DFT results

Calculations on K3AlP2 (space group #72) with DFT (r2SCAN) yield a conventional cell volume (24 atoms) of 693.9 Å³.
Calculations on Po3Se4 (space group C2/c) with r²SCAN+rVV10 yield a conventional cell volume of 810.6 Å³ and a number of formula units Z of 4.
Calculations on V4Pd (space group #69) with r²SCAN+D3(BJ)-ATM yield a conventional cell volume (20 atoms) of 268.9 Å³.
With DFT (LDA), we obtain for MnIrPtAu (space group Pmmm) (remark: not the ground state) a conventional cell volume (4 atoms) of 57.60 Å³.
Calculations on ScZnIn2 (space group #123) with PET-OMAD-S (machine-learned potential) yield a conventional cell volume of 79.17 Å³ and a number of atoms in the cell of 4.
Calculations on Sr16CrGe15O48 (space group #225) with r²SCANh yield a conventional cell volume of 3488 Å³ and a number of formula units Z of 4.
With MACE-MPA-0 (machine-learned potential), we obtain for In3Al2As5 (space group #119) a conventional cell volume of 539.0 Å³ and a number of formula units Z of 2.
Calculations on La2AgPb (space group Fm-3m) with AM05 yield a conventional cell volume (16 atoms) of 463.4 Å³.
Calculations on elemental nitrogen (N) (space group #71) with HSE06+D3 (remark: doubtful: two programs disagree under rev-vdW-DF2) yield a conventional cell volume of 85.12 Å³, a number of atoms in the cell of 4 and a volume per atom of 21.28 Å³.
Calculations on tungstia (WO3) (space group #146) with r²SCAN+rVV10 yield a conventional cell volume (hexagonal axes, Z = 12) of 624.5 Å³.
Calculations on SnGeO4 (space group #65) with DFT (PBE) yield a conventional cell volume of 133.2 Å³ and a number of formula units Z of 2.
Calculations on In4SnBi (space group #59) with DFT (r2SCAN) yield a conventional cell volume (Z = 2) of 334.6 Å³.